Calculated properties

| formula | symmetry | theory | unit cell volume (14 atoms) [Å³] | volume per atom [Å³] |
|---|---|---|---|---|
| Sn2Zn3MgO8 | Pm | DFT (PBE) | 167.9 | 11.99 |